Computed values

## Sc2ZrPd [P4/mmm]
GGA-PBEsol results
conventional cell volume (4 atoms): 79.81 Å³

## Na₃Cr₂FeO₆ [C2/m]
PBE+U results
volume of the conventional unit cell (Z = 2): 259.4 Å³

## Nb₂RhCo₃ [R3̄m]
r2SCAN meta-GGA results
unit cell volume (hexagonal axes): 237.1 Å³
number of atoms in the cell: 18

## U2GeSi5 [I4/mmm]
GGA-PBEsol results
volume of the conventional unit cell (16 atoms): 258.6 Å³

## LiBiSe₂ [C2/c]
r2SCAN+rVV10 results
unit cell volume: 770.9 Å³
number of formula units Z: 8

## Au2S [P21/m]
r2SCAN-L results
conventional cell volume: 133.7 Å³
number of atoms in the cell: 6
volume per atom: 22.28 Å³

## Ti2CoAl5 [P4/mmm]
GGA-PBEsol results
volume of the conventional unit cell (Z = 1): 116.2 Å³
volume per atom: 14.53 Å³

## Ca2TaCo4Si3 [P-4m2]
MS-B86bl results
volume of the unit cell (10 atoms): 155.0 Å³

## Si₂GeO₆ [C2]
rigid-ion Morse (force field) results
cell volume V (Z = 2): 247.3 Å³

## HfSi₄C₅ [Cm]
GFN1-xTB (tight binding) results
unit cell volume: 243.4 Å³
number of atoms in the cell: 20
volume per atom: 12.17 Å³

## MoCl₃ [Fddd]
r2SCAN+U+rVV10 results
cell volume V (Z = 16): 1556 Å³
volume per atom: 24.32 Å³

## Nb₂Te [C2/m]
r2SCAN+rVV10 results
volume of the conventional unit cell: 500.4 Å³
number of formula units Z: 8